Computed values

formula & symmetry & theory & net magnetic moment [μB/formula unit] \\
\hline
BaSn$_{3}$ & P6$_{3}$/mmc & r²SCAN+rVV10 & 0.00 \\
B$_{6}$MoV$_{2}$ & P6/mmm & PBE & 0.00 \\
alluaudite-type As$_{3}$Cu$_{4}$NaO$_{12}$ & - & r2SCAN & 0.00 \\
I$_{4}$PuSc & P2/m & r²SCAN+rVV10 & 0.00 \\
Co$_{2}$NiRb$_{2}$S$_{4}$ & Fmmm & r2SCAN & 0.00 \\
Ni6RuZn & Fm-3m & r2SCAN & 5.30 \\
chalcopyrite zinc tin diarsenide & - & HSEsol & 0.00 \\
terbium monoarsenide & I4/mmm & r2SCAN & 0.00 \\